DFT results

| formula | symmetry | functional | result |
|---|---|---|---|
| BaGeV2O8 | P-3 | DFT-r2SCAN | unit cell volume 171.0 Å³; number of formula units Z 1 |
| BaCdW2O8 | I-4m2 | DFT-PBEsol | unit-cell volume 399.8 Å³; number of formula units Z 2; volume per atom 16.66 Å³ |
| RhSbTe | P213 | DFT-r2SCAN | unit-cell volume 268.1 Å³; number of atoms in the cell 12; volume per atom 22.34 Å³ |
| Rh2AuAl3 | P4/mmm | DFT-r2SCAN | cell volume V (Z = 1) 84.96 Å³ |
| VNi15Si4 | P4/mmm | DFT-r2SCAN | cell volume 209.8 Å³; number of formula units Z 1; volume per atom 10.49 Å³ |
| TiGeAs | I4mm | TM | unit cell volume 93.40 Å³; number of formula units Z 2 |
| palladium tetrafluoride (PdF4) | I4_1md | SCAN+rVV10 | unit cell volume 241.5 Å³; number of formula units Z 4 |
| Co7Al | Fm-3m | DFT-r2SCAN | conventional cell volume 355.8 Å³; number of atoms in the cell 32 |
| GaIn2P2As | P3m1 | DFT (LDA) | unit cell volume (Z = 1) 143.5 Å³ |
| PbSiSb2 | R3m | rev-vdW-DF2 | unit cell volume (hexagonal axes, 12 atoms) 421.5 Å³ |
| Hf2ReSi2 | P4/mbm | DFT-r2SCAN | cell volume V (Z = 2) 162.2 Å³; volume per atom 16.22 Å³ |
| GeGaPSe | P3m1 | rev-vdW-DF2 | volume of the unit cell (4 atoms) 93.28 Å³ |
| ScHfRhZn | P4mm | PET-OMAD-S (machine-learned potential) | cell volume (Z = 1) 69.03 Å³ |
| CuZr | Pm-3m | DFT-PBE | unit cell volume (2 atoms) 35.05 Å³; volume per atom 17.52 Å³ |
| C15 LaCo2 | Fd-3m | DFT-HSE06 | unit cell volume 435.9 Å³; number of formula units Z 8 |
| Ge3Si | P-4m2 | DFT-r2SCAN | unit cell volume (4 atoms) 88.12 Å³ |